Simulation summary

We ran r2SCAN+rVV10 on In3Zn3Co3Zr2Hf (Imm2) and found that its conventional cell volume (24 atoms) is 380.7 Å³.

When CdBa2HgO4 (P4/mmm) is calculated with PBEsol, the conventional cell volume is 161.9 Å³ and the number of formula units Z is 1.

We ran r2SCAN on Ga2ZnSiN4 (I-42m) and found that its conventional cell volume (Z = 2) is 172.5 Å³.

We ran LDA on Ge5S2Se2Te (R3m) and found that its conventional cell volume (hexagonal axes) is 638.1 Å³ and its number of formula units Z is 3.

When Ag3K3As2 (R-3m) is calculated with r2SCAN-L, the conventional cell volume (hexagonal axes, Z = 3) is 667.7 Å³ and the volume per atom is 27.82 Å³.

When ZnFe2Ba3O9 (P-3m1) is calculated with SevenNet-0 (machine-learned potential), the conventional cell volume is 198.8 Å³ and the number of formula units Z is 1.

When Rh7Ti4Ge6 (Im-3m) is calculated with r2SCAN, the conventional cell volume is 506.6 Å³ and the number of formula units Z is 2.

When NbLiTeO6 (P3) is calculated with vdW-DF-cx, the conventional cell volume (Z = 1) is 111.5 Å³ and the volume per atom is 12.39 Å³.

We ran r2SCAN on Sc4MoN4 (P4mm) and found that its conventional cell volume is 856.1 Å³ and its number of formula units Z is 8.

We ran r2SCAN on GaPdLaCa (Amm2) and found that its conventional cell volume is 207.4 Å³ and its number of atoms in the cell is 8.

We ran r2SCAN on Li2CdSnS4 (I-4) and found that its conventional cell volume (16 atoms) is 366.2 Å³ and its volume per atom is 22.89 Å³.

When V4CsO10 (C2/m) is calculated with r2SCAN, the conventional cell volume is 430.2 Å³ and the number of atoms in the cell is 30.